{"compound": "YRuPO", "space_group": "No. 129", "method": "SevenNet-l3i5 (machine-learned potential)", "lowest optical phonon frequency at Γ (imaginary shown as negative) [cm⁻¹]": 50.21}
{"compound": "Y2PdZn5", "space_group": "Cmcm", "method": "r2SCAN meta-GGA", "reflectance at a wavelength of 450 nm [%]": 50, "reflectance at a wavelength of 550 nm [%]": 69, "reflectance at a wavelength of 633 nm [%]": 75, "reflectance at a wavelength of 650 nm [%]": 75}
{"compound": "LaCN2F", "space_group": "No. 63", "system": "(100) face, 3.8 Å thick film", "method": "r2SCAN meta-GGA", "E_vac − E_CBM [eV]": 2.74}
{"compound": "Ti5Ir4Al", "space_group": "No. 123", "method": "DFT-LDA", "remark": "doubtful: it includes the strain energy of another functional's geometry", "ΔH_f [eV atom⁻¹]": -0.69}
{"compound": "weberite Na2NiCrF7", "method": "r2SCAN+U", "remark": "without LO-TO splitting", "highest optical phonon frequency at Γ [cm⁻¹]": 600}
{"compound": "Pt2CuAu", "space_group": "No. 166", "method": "r2SCAN meta-GGA", "density of states at the Fermi level [per eV per atom]": 0.43}
{"compound": "SrPbGe2O6", "space_group": "No. 225", "method": "MACE-MPA-0 (machine-learned potential)", "longitudinal sound speed in the polycrystalline material [km/s]": 6.332, "speed of sound (shear waves, polycrystal) [km/s]": 3.654, "θ_D^el [K]": 530.9}
{"compound": "Rb3NaCu2Cl8", "space_group": "No. 12", "method": "r2SCAN+rVV10", "energy above hull (E_hull) [meV/atom]": 74, "cohesive energy of the solid [eV atom⁻¹]": 3.20, "D_calc [g/cm³]": 2.93}
{"compound": "ScZrPd2Sn2", "space_group": "No. 160", "method": "r2SCAN meta-GGA", "remark": "metallic, and in good metals electrons carry most of the heat", "Pugh's ratio B/G": 2.56, "v_l [km/s]": 4.81, "transverse sound velocity [km/s]": 2.44, "mean acoustic wave velocity [km/s]": 2.73, "Debye characteristic temperature [K]": 292, "theoretical minimum κ_L [W m-1 K-1]": 0.70}
{"compound": "BeGeAs2", "space_group": "I-42d", "system": "at 300 K", "method": "r2SCAN meta-GGA", "percentage ratio of third-order to harmonic forces under classical thermal sampling": 15, "four-phonon percentage of the total scattering rate of heat-carrying phonons": 6, "percentage contribution of tunneling to thermal conductivity": 0.00}
{"compound": "Y2SnSb", "space_group": "No. 63", "method": "r2SCAN+rVV10", "CIELAB lightness L*": 71, "CIE a*": 2, "CIELAB b* (+ yellow, − blue)": -2, "metric chroma C*_ab": 3}
{"compound": "spinel CdFe2O4", "space_group": "Fd-3m", "method": "r2SCAN+U", "energy above hull (E_hull) [meV/atom]": 15, "D_calc [g/cm³]": 5.75, "measured": "density = 5.76 g/cm³ (spinel, X-ray density)"}